HSE06 + SOC gives monoclinic In3AsSe3 in Cm, monoclinic a undoped Seebeck coefficient (best conducting, 600 K) of -298 μV/K, a undoped Seebeck coefficient (best conducting, 900 K) of -195 μV/K, a undoped Seebeck coefficient (second, 600 K) of -724 μV/K, a undoped Seebeck coefficient (second, 900 K) of -502 μV/K, a undoped Seebeck coefficient (third, 600 K) of -735 μV/K and a undoped Seebeck coefficient (third, 900 K) of -505 μV/K.
HSE06 + SOC predicts that monoclinic RhSnTe in P21/c, monoclinic has a undoped Seebeck coefficient (300 K) of 189 μV/K, a undoped Seebeck coefficient (600 K) of 71 μV/K and a undoped Seebeck coefficient (900 K) of 44 μV/K.
r2SCAN + SOC gives cubic ordered In0.25Al0.75As in P-43m, cubic a undoped Seebeck coefficient (900 K) of -259 μV/K.
r2SCAN + SOC predicts that orthorhombic YWB4 in Pbam, orthorhombic (remark: The undoped crystal's own electrons and holes change the coefficient by 10 μV/K or more up to 10¹⁸ per cm³ at 300 K, up to 10¹⁹ at 600 K and up to 10²⁰ at 900 K, and the second set's often at heavier doping and lower temperature too. Those values, of which some even have their sign reversed, hang on the gap, and on giving electrons and holes the same relaxation time. r2SCAN usually makes a gap too narrow. HSE06 gives these bands a gap of 0.44 eV) has a undoped Seebeck coefficient (a, 300 K) of -255 μV/K, a undoped Seebeck coefficient (a, 600 K) of -232 μV/K, a undoped Seebeck coefficient (a, 900 K) of -217 μV/K, a undoped Seebeck coefficient (b, 300 K) of -528 μV/K, a undoped Seebeck coefficient (b, 600 K) of -374 μV/K and a undoped Seebeck coefficient (b, 900 K) of -286 μV/K.
HSE06 + SOC gives orthorhombic Sb2SeS2 in Pnma, orthorhombic a undoped Seebeck coefficient (a, 600 K) of 404 μV/K, a undoped Seebeck coefficient (a, 900 K) of 265 μV/K, a undoped Seebeck coefficient (b, 600 K) of -49 μV/K, a undoped Seebeck coefficient (b, 900 K) of -101 μV/K, a undoped Seebeck coefficient (c, 600 K) of 295 μV/K and a undoped Seebeck coefficient (c, 900 K) of 142 μV/K.
HSE06 + SOC gives alpha-sodium disulphide a undoped Seebeck coefficient (a, 900 K) of 463 μV/K and a undoped Seebeck coefficient (c, 900 K) of -846 μV/K.
r2SCAN + SOC gives tetragonal Ba4SrAu2O8 in I4/mmm, tetragonal a undoped Seebeck coefficient (a, 900 K) of -694 μV/K and a undoped Seebeck coefficient (c, 900 K) of 278 μV/K.
r2SCAN + SOC predicts that tetragonal Sr5Bi2O2 in P4/mmm, tetragonal (remark: The undoped crystal's own electrons and holes change the coefficient by 10 μV/K or more up to 10¹⁸ per cm³ at 600 K and up to 10¹⁹ at 900 K, and the second set's often at heavier doping and lower temperature too. Those values hang on the gap, and on giving electrons and holes the same relaxation time. r2SCAN usually makes a gap too narrow. HSE06 gives these bands a gap of 0.63 eV) has a undoped Seebeck coefficient (a, 300 K) of 604 μV/K, a undoped Seebeck coefficient (a, 600 K) of 336 μV/K, a undoped Seebeck coefficient (a, 900 K) of 238 μV/K, a undoped Seebeck coefficient (c, 300 K) of -768 μV/K, a undoped Seebeck coefficient (c, 600 K) of -424 μV/K and a undoped Seebeck coefficient (c, 900 K) of -294 μV/K.
HSE06 + SOC gives CdZnGe2As4 in I-4 a undoped Seebeck coefficient (600 K) of -429 μV/K and a undoped Seebeck coefficient (900 K) of -278 μV/K.
HSE06 + SOC predicts that monoclinic LaY2In3Te6 in C2/m, monoclinic has a undoped Seebeck coefficient (third, 300 K) of 152 μV/K, a undoped Seebeck coefficient (third, 600 K) of 44 μV/K and a undoped Seebeck coefficient (third, 900 K) of 16 μV/K.
r2SCAN + SOC predicts that cubic Pb7SnTe8 in Fm-3m, cubic (remark: The undoped crystal's own electrons and holes change the coefficient by 10 μV/K or more up to 10¹⁹ per cm³ at 300 K, up to 10¹⁹ at 600 K and up to 10²⁰ at 900 K, and the second set's often at heavier doping and lower temperature too. Those values, of which some even have their sign reversed, hang on the overlap, and on giving electrons and holes the same relaxation time. r2SCAN can close a real gap. HSE06 gives these bands no gap) has a undoped Seebeck coefficient (300 K) of -54 μV/K, a undoped Seebeck coefficient (600 K) of -47 μV/K and a undoped Seebeck coefficient (900 K) of -34 μV/K.
HSE06 + SOC predicts that rhombohedral ordered Cd0.2Zn0.8Se in R3m, rhombohedral has a undoped Seebeck coefficient (900 K) of -789 μV/K.
r2SCAN + SOC gives monoclinic MgSc2HfN4 in P2/m, monoclinic (remark: The undoped crystal's own electrons and holes change the coefficient by 10 μV/K or more up to 10¹⁸ per cm³ at 300 K, up to 10²⁰ at 600 K and up to 10²⁰ at 900 K, and the second set's often at heavier doping and lower temperature too. Those values, of which some even have their sign reversed, hang on the gap, and on giving electrons and holes the same relaxation time. r2SCAN usually makes a gap too narrow. HSE06 gives these bands a gap of 0.72 eV) a undoped Seebeck coefficient (300 K) of -148 μV/K, a undoped Seebeck coefficient (600 K) of -101 μV/K and a undoped Seebeck coefficient (900 K) of -87 μV/K.
r2SCAN + SOC gives orthorhombic CuInSeS in I212121, orthorhombic (remark: The undoped crystal's own electrons and holes change the coefficient by 10 μV/K or more up to 10¹⁸ per cm³ at 300 K, up to 10¹⁹ at 600 K and up to 10²⁰ at 900 K, and the second set's often at heavier doping and lower temperature too. Those values, of which some even have their sign reversed, hang on the gap, and on giving electrons and holes the same relaxation time. r2SCAN usually makes a gap too narrow. HSE06 gives these bands a gap of 0.97 eV) a undoped Seebeck coefficient (a, 300 K) of -262 μV/K, a undoped Seebeck coefficient (a, 600 K) of -130 μV/K, a undoped Seebeck coefficient (a, 900 K) of -96 μV/K, a undoped Seebeck coefficient (b, 300 K) of -263 μV/K, a undoped Seebeck coefficient (b, 600 K) of -130 μV/K and a undoped Seebeck coefficient (b, 900 K) of -95 μV/K.
r2SCAN + SOC predicts that triclinic discandium trisulfide (Sc2S3) in P-1, triclinic has a undoped Seebeck coefficient (900 K) of 80 μV/K.
r2SCAN + SOC predicts that monoclinic indium sesquiselenide (In2Se3) in Cc, monoclinic (remark: The undoped crystal's own electrons and holes change the coefficient by 10 μV/K or more up to 10¹⁸ per cm³ at 900 K, and the second set's often at heavier doping and lower temperature too. Those values hang on the gap, and on giving electrons and holes the same relaxation time. r2SCAN usually makes a gap too narrow. HSE06 gives these bands a gap of 1.43 eV) has a undoped Seebeck coefficient (best conducting, 600 K) of -344 μV/K, a undoped Seebeck coefficient (best conducting, 900 K) of -281 μV/K, a undoped Seebeck coefficient (second, 600 K) of -758 μV/K, a undoped Seebeck coefficient (second, 900 K) of -521 μV/K, a undoped Seebeck coefficient (third, 600 K) of -823 μV/K and a undoped Seebeck coefficient (third, 900 K) of -561 μV/K.
r2SCAN + SOC predicts that tetragonal ordered Mg0.2Cd0.8Se in I-4, tetragonal has a undoped Seebeck coefficient (a, 900 K) of -574 μV/K and a undoped Seebeck coefficient (c, 900 K) of -569 μV/K.
HSE06 + SOC gives majindeite (Mg2Mo3O8) a undoped Seebeck coefficient (900 K) of -262 μV/K.
r2SCAN + SOC predicts that monoclinic Ba3SrN2F2 in Cm, monoclinic (remark: The undoped crystal's own electrons and holes change the coefficient by 10 μV/K or more up to 10¹⁸ per cm³ at 900 K, and the second set's often at heavier doping and lower temperature too. Those values hang on the gap, and on giving electrons and holes the same relaxation time. r2SCAN usually makes a gap too narrow. HSE06 gives these bands a gap of 2.14 eV; The holes are so heavy that they may hop rather than move in bands, which the calculation assumes) has a undoped Seebeck coefficient (best conducting, 900 K) of -780 μV/K, a undoped Seebeck coefficient (second, 900 K) of -802 μV/K and a undoped Seebeck coefficient (third, 900 K) of -823 μV/K.
r2SCAN + SOC predicts that HfPtSi in Pnma (remark: The undoped crystal's own electrons and holes change the coefficient by 10 μV/K or more up to 10²⁰ per cm³ at 300 K, up to 10²¹ at 600 K and up to 10²¹ at 900 K, and the second set's often at heavier doping and lower temperature too. Those values, of which some even have their sign reversed, hang on the overlap, and on giving electrons and holes the same relaxation time. HSE06 gives these bands no gap) has a undoped Seebeck coefficient (c, 300 K) of -12 μV/K, a undoped Seebeck coefficient (c, 600 K) of -25 μV/K and a undoped Seebeck coefficient (c, 900 K) of -43 μV/K.
r2SCAN + SOC predicts that tetragonal ZnGaAlTe4 in I-4, tetragonal has a undoped Seebeck coefficient (a, 900 K) of -84 μV/K and a undoped Seebeck coefficient (c, 900 K) of 33 μV/K.
HSE06 + SOC gives orthorhombic Li7Sn2 in Cmmm, orthorhombic a undoped Seebeck coefficient (300 K) of -8 μV/K, a undoped Seebeck coefficient (600 K) of -11 μV/K and a undoped Seebeck coefficient (900 K) of -12 μV/K.
r2SCAN + SOC predicts that ZrTi2Ni4As4 in Pm (remark: The undoped crystal's own electrons and holes change the coefficient by 10 μV/K or more up to 10²¹ per cm³ at 300 K, up to 10²¹ at 600 K and up to 10²¹ at 900 K, and the second set's often at heavier doping and lower temperature too. Those values, of which some even have their sign reversed, hang on the overlap, and on giving electrons and holes the same relaxation time. r2SCAN can close a real gap. HSE06 gives these bands no gap) has a undoped Seebeck coefficient (300 K) of -2 μV/K, a undoped Seebeck coefficient (600 K) of -2 μV/K and a undoped Seebeck coefficient (900 K) of -2 μV/K.
r2SCAN + SOC gives monoclinic Sb2AsSe2 in C2/m, monoclinic (remark: The undoped crystal's own electrons and holes change the coefficient by 10 μV/K or more up to 10¹⁹ per cm³ at 300 K, up to 10¹⁹ at 600 K and up to 10²⁰ at 900 K, and the second set's often at heavier doping and lower temperature too. Those values, of which some even have their sign reversed, hang on the gap, and on giving electrons and holes the same relaxation time. r2SCAN usually makes a gap too narrow. HSE06 gives these bands a gap of 0.29 eV) a undoped Seebeck coefficient (best conducting, 300 K) of -265 μV/K, a undoped Seebeck coefficient (best conducting, 600 K) of -214 μV/K, a undoped Seebeck coefficient (best conducting, 900 K) of -206 μV/K, a undoped Seebeck coefficient (second, 300 K) of 210 μV/K, a undoped Seebeck coefficient (second, 600 K) of 171 μV/K and a undoped Seebeck coefficient (second, 900 K) of 170 μV/K.
HSE06 + SOC gives trigonal MgZn2P2 in P-3m1, trigonal a undoped Seebeck coefficient (600 K) of -587 μV/K and a undoped Seebeck coefficient (900 K) of -390 μV/K.
r2SCAN + SOC predicts that tetragonal ordered Mg0.2Hg0.8S in I-4m2, tetragonal (remark: The undoped crystal's own electrons and holes change the coefficient by 10 μV/K or more up to 10¹⁹ per cm³ at 600 K and up to 10¹⁹ at 900 K, and the second set's often at heavier doping and lower temperature too. Those values, of which some even have their sign reversed, hang on the gap, and on giving electrons and holes the same relaxation time. r2SCAN usually makes a gap too narrow) has a undoped Seebeck coefficient (a, 300 K) of -485 μV/K, a undoped Seebeck coefficient (a, 600 K) of -234 μV/K, a undoped Seebeck coefficient (a, 900 K) of -156 μV/K, a undoped Seebeck coefficient (c, 300 K) of -576 μV/K, a undoped Seebeck coefficient (c, 600 K) of -310 μV/K and a undoped Seebeck coefficient (c, 900 K) of -226 μV/K.
r2SCAN + SOC gives monoclinic ZrTi2Ni2Pd2As4 in Pm, monoclinic (remark: The undoped crystal's own electrons and holes change the coefficient by 10 μV/K or more up to 10²⁰ per cm³ at 300 K, up to 10²¹ at 600 K and up to 10²¹ at 900 K, and the second set's often at heavier doping and lower temperature too. Those values, of which some even have their sign reversed, hang on the overlap, and on giving electrons and holes the same relaxation time. r2SCAN can close a real gap. HSE06 gives these bands no gap) a undoped Seebeck coefficient (third, 300 K) of -4 μV/K, a undoped Seebeck coefficient (third, 600 K) of -42 μV/K and a undoped Seebeck coefficient (third, 900 K) of -67 μV/K.
HSE06 + SOC gives monoclinic AgZnGaSe3 in Cm, monoclinic a undoped Seebeck coefficient (best conducting, 900 K) of -176 μV/K, a undoped Seebeck coefficient (second, 900 K) of -571 μV/K and a undoped Seebeck coefficient (third, 900 K) of -648 μV/K.
r2SCAN + SOC predicts that tetragonal LuBi2O4I in P4/mmm, tetragonal has a undoped Seebeck coefficient (a, 900 K) of -290 μV/K and a undoped Seebeck coefficient (c, 900 K) of -752 μV/K.
HSE06 + SOC gives rhombohedral CoAuS2 in R-3m, rhombohedral a undoped Seebeck coefficient (900 K) of -138 μV/K.
HSE06 + SOC gives YNb3S6 in P63/mcm a undoped Seebeck coefficient (a, 600 K) of -12 μV/K and a undoped Seebeck coefficient (a, 900 K) of 39 μV/K.
r2SCAN + SOC predicts that rhombohedral ordered Ba0.5Sr0.5Te in R-3m, rhombohedral has a undoped Seebeck coefficient (a, 900 K) of -312 μV/K and a undoped Seebeck coefficient (c, 900 K) of -304 μV/K.